Sc2Zr4Sn3C3 in C2/c
functional: r2SCAN meta-GGA
average Sc Bader charge: 1.59 e
average Zr Bader charge: 1.64 e
average Sn Bader charge: -1.01 e
average C Bader charge: -2.23 e

RbKZn2Cl6 in C2/c
functional: r²SCAN+rVV10
distance between the nearest zinc and chlorine atoms: 2.24 Å
distance between the nearest rubidium and chlorine atoms: 3.19 Å
distance between the nearest potassium and chlorine atoms: 3.22 Å

K2TiS3 in C2/c
functional: r²SCAN with spin–orbit coupling
intrinsic S at 900 K: 128 μV/K

Bi₃ScS₆ in R3̄, conduction electrons
functional: r²SCAN with spin–orbit coupling
remark: The undoped crystal's own electrons and holes change the coefficient by 10 μV/K or more up to 10¹⁸ per cm³ at 900 K, and the second set's often at heavier doping and lower temperature too. Those values hang on the gap, and on giving electrons and holes the same relaxation time. r2SCAN usually makes a gap too narrow. HSE06 gives these bands a gap of 1.78 eV
Seebeck coefficient at 900 K and a carrier concentration of 1e+18 cm⁻³: -685 μV/K
Seebeck coefficient at 900 K and a carrier concentration of 1e+19 cm⁻³: -502 μV/K
Seebeck coefficient at 900 K and a carrier concentration of 1e+20 cm⁻³: -303 μV/K
Seebeck coefficient at 900 K and a carrier concentration of 1e+21 cm⁻³: -104 μV/K

LaNbRh2Bi2 in Pmn21
functional: r2SCAN meta-GGA
mean atomic volume: 23.7 A^3/atom

MoF₅ in C2/c
functional: r²SCAN+U+rVV10
computed Eg (direct): 1.51 eV

BaHfWN₄ in P2₁/m
functional: r2SCAN meta-GGA
ΔE_hull: 72 meV per atom
cohesive energy of the solid: 6.22 eV/atom
ρ: 7.81 g/cm³
SOC-corrected formation energy: -1.137 eV/atom

Zr2TlC in P63/mmc, (10-10) surface, ending in Tl (out of Zr2Tl) over 2 Zr (out of Zr2Tl) and 2 C
functional: r2SCAN meta-GGA
displacement of surface thallium atoms away from the middle of the slab: -0.08 Å

La₂NiGa₇ in P4mm
functional: r2SCAN meta-GGA
wavelength of the reflectance dip: 400 nm
reflectance at the dip: 55 %

SrZnGa in C2/m
functional: r2SCAN meta-GGA
B0: 43 GPa

delta-TaN in Fm-3m
functional: r2SCAN meta-GGA
net magnetic moment μ: 0.00 μ_B/atom

EuNi₃ in R3̄m
functional: r2SCAN meta-GGA
mean atomic volume: 17.0 A^3/atom